DFT results

crystal; space group; functional; result
rhombohedral PbCd2UO6; R-3; DFT (r2SCAN); "U–O nearest-neighbor distance 2.09 angstrom; Cd–O nearest-neighbor distance 2.20 angstrom; Pb–O nearest-neighbor distance 2.52 angstrom"
cubic Ni6PdO8; Fm-3m; r²SCAN+U; "Pd–O nearest-neighbor distance 1.99 angstrom; Ni–O nearest-neighbor distance 2.10 angstrom"
Li2Zr2Ni2GaAl; P-4m2; DFT (r2SCAN); "Li–Ga nearest-neighbor distance 2.63 angstrom; Li–Zr nearest-neighbor distance 2.63 angstrom; Ni–Al nearest-neighbor distance 2.63 angstrom; Zr–Ni nearest-neighbor distance 2.63 angstrom"
trigonal SrMgAg2Zn2; P-3m1; DFT (r2SCAN); "Ag–Zn nearest-neighbor distance 2.61 angstrom; Mg–Ag nearest-neighbor distance 2.95 angstrom; Sr–Zn nearest-neighbor distance 3.45 angstrom"
tetragonal ordered Hf0.5Zr0.5VAs; I4mm; DFT (r2SCAN); "V–As nearest-neighbor distance 2.60 angstrom; Hf–As nearest-neighbor distance 2.73 angstrom; Zr–As nearest-neighbor distance 2.73 angstrom"
Hf2TiTe6; C2/m; r²SCAN+rVV10; "Ti–Te nearest-neighbor distance 2.80 angstrom; Hf–Te nearest-neighbor distance 2.85 angstrom"
tetragonal TaRh9Sn2; P4/mmm; DFT (r2SCAN); "nearest-neighbour Rh–Rh distance 2.71 angstrom; Ta–Rh nearest-neighbor distance 2.71 angstrom; Rh–Sn nearest-neighbor distance 2.76 angstrom"
Sc2PtAl; P4/mmm; DFT (r2SCAN); "Sc–Pt nearest-neighbor distance 2.84 angstrom; Sc–Al nearest-neighbor distance 2.92 angstrom"
cubic Hf3ZrBN3; Pm-3m; DFT (r2SCAN); "Hf–B nearest-neighbor distance 2.30 angstrom; Hf–N nearest-neighbor distance 2.30 angstrom; Zr–N nearest-neighbor distance 2.30 angstrom"
rhombohedral Zr5P2S4; R-3m; r²SCAN+rVV10; "Zr–P nearest-neighbor distance 2.55 angstrom; Zr–S nearest-neighbor distance 2.56 angstrom"
Na2CaLuF8; I-4m2; DFT (r2SCAN); "Lu–F nearest-neighbor distance 2.21 angstrom; Ca–F nearest-neighbor distance 2.34 angstrom; Na–F nearest-neighbor distance 2.37 angstrom"
tetragonal SrCr2PaO8; I-4m2; r²SCAN+U; "Cr–O nearest-neighbor distance 1.69 angstrom; Pa–O nearest-neighbor distance 2.24 angstrom; Sr–O nearest-neighbor distance 2.41 angstrom"
tetragonal NiCuAl2; P4/mmm; DFT (r2SCAN); "Ni–Al nearest-neighbor distance 2.48 angstrom; Cu–Al nearest-neighbor distance 2.56 angstrom"
cubic Ba2CeSnO6; Fm-3m; DFT (r2SCAN); "Sn–O nearest-neighbor distance 2.07 angstrom; Ce–O nearest-neighbor distance 2.22 angstrom; Ba–O nearest-neighbor distance 3.03 angstrom"
Sc6Ge2As3Te; C2/m; DFT (r2SCAN); "Sc–As nearest-neighbor distance 2.67 angstrom; Sc–Ge nearest-neighbor distance 2.76 angstrom; Sc–Te nearest-neighbor distance 2.90 angstrom"
monoclinic CuPtCrO6; C2/c; r²SCAN+U; "Cr–O nearest-neighbor distance 1.88 angstrom; Pt–O nearest-neighbor distance 1.95 angstrom; Cu–O nearest-neighbor distance 1.99 angstrom"
tetragonal SrCrMnP2; I-4m2; DFT (r2SCAN); "Cr–P nearest-neighbor distance 2.40 angstrom; Mn–P nearest-neighbor distance 2.40 angstrom; Sr–P nearest-neighbor distance 3.29 angstrom"
PrPt4B; P6/mmm; DFT (r2SCAN); "Pt–B nearest-neighbor distance 2.20 angstrom; nearest-neighbour Pt–Pt distance 2.74 angstrom; Pr–Pt nearest-neighbor distance 3.14 angstrom"
orthorhombic La3IrIn2; Cmmm; DFT (r2SCAN); "La–Ir nearest-neighbor distance 2.70 angstrom; nearest-neighbour In–In distance 3.23 angstrom"
Mg4V2O9; P-3c1; DFT (r2SCAN); "V–O nearest-neighbor distance 1.77 angstrom; Mg–O nearest-neighbor distance 1.98 angstrom"
Sr5Ga2Bi; I4/mcm; DFT (r2SCAN); "nearest-neighbour Ga–Ga distance 2.61 angstrom; Sr–Ga nearest-neighbor distance 3.30 angstrom; Sr–Bi nearest-neighbor distance 3.61 angstrom"
Bi2Ge3O9; P63/m; DFT (r2SCAN); "Ge–O nearest-neighbor distance 1.73 angstrom; Bi–O nearest-neighbor distance 2.15 angstrom"
monoclinic Tl2AlPu3O12; C2/m; r²SCAN+U; "Pu–O nearest-neighbor distance 1.86 angstrom; Al–O nearest-neighbor distance 1.89 angstrom; Tl–O nearest-neighbor distance 2.88 angstrom"
monoclinic Cu8GeSe6; Cc; DFT (r2SCAN); "Cu–Se nearest-neighbor distance 2.33 angstrom; Ge–Se nearest-neighbor distance 2.34 angstrom"
monoclinic Y6Bi2SbSe3; C2/m; r²SCAN+rVV10; "Y–Se nearest-neighbor distance 2.92 angstrom; Y–Sb nearest-neighbor distance 3.03 angstrom; Y–Bi nearest-neighbor distance 3.08 angstrom"
monoclinic UNpO5; C2/c; DFT (r2SCAN); "U–O nearest-neighbor distance 1.91 angstrom; Np–O nearest-neighbor distance 2.01 angstrom"
tetragonal MgZn2F6; P42/mnm; DFT (r2SCAN); "Mg–F nearest-neighbor distance 1.98 angstrom; Zn–F nearest-neighbor distance 2.02 angstrom"
Sr2Ag2Al3; C2/m; DFT (r2SCAN); "Ag–Al nearest-neighbor distance 2.62 angstrom; Sr–Ag nearest-neighbor distance 3.24 angstrom"
rhombohedral Rb2PoTe3O12; R-3m; DFT (r2SCAN); "Te–O nearest-neighbor distance 1.89 angstrom; Po–O nearest-neighbor distance 2.21 angstrom; Rb–O nearest-neighbor distance 3.17 angstrom"
tetragonal La2Pt4Zn3Ga; P-4m2; DFT (r2SCAN); "Pt–Zn nearest-neighbor distance 2.51 angstrom; Pt–Ga nearest-neighbor distance 2.55 angstrom; La–Zn nearest-neighbor distance 3.26 angstrom"
triclinic CoV5O12; P1; r²SCAN+U; "V–O nearest-neighbor distance 1.65 angstrom; Co–O nearest-neighbor distance 2.02 angstrom"
tetragonal La2IrPd3Al4; P-4m2; DFT (r2SCAN); "Ir–Al nearest-neighbor distance 2.50 angstrom; Pd–Al nearest-neighbor distance 2.50 angstrom; La–Ir nearest-neighbor distance 3.32 angstrom"